Calculated properties

Crystal & Symmetry & Theory & Volume of the unit cell [Å³] & Number of atoms in the cell \\
\hline
SrN6 & P21/m, No. 11 & OFR2 & 195.6 & 14 \\